formula & method & remark & k$_{min}$(300 K) in the Cahill-Pohl model [W m-1 K-1] & glass-limit thermal conductivity from Cahill's formula for T ≫ Θ$_D$ [W m-1 K-1] & longitudinal sound speed c$_L$ [km/s] & transverse sound speed c$_T$ [km/s] \\
\hline
amorphous HfSiAlMgO$_x$ (Hf:Si:Al:Mg = 54:24:11:11) & r2SCAN+rVV10 & a learned potential made the glass & 0.95 & 1.1 & 4.88 & 2.62 \\
amorphous Ge–As–Te (35 at.% Ge, 33 at.% As and 32 at.% Te) & r2SCAN+rVV10 & a learned potential made the glass; its conductivities tend to be high & 0.34 & 0.35 & 2.78 & 1.56 \\
amorphous ZrBiWO$_x$ (Zr:Bi:W = 50:25:25) & r2SCAN+rVV10 & a learned potential made the glass & 0.70 & 0.74 & 3.89 & 2.08 \\
amorphous SiO$_2$-PbO (48 mol% SiO$_2$, balance PbO) & r2SCAN+rVV10 & a learned potential made the glass & 0.52 & 0.54 & 2.99 & 1.64 \\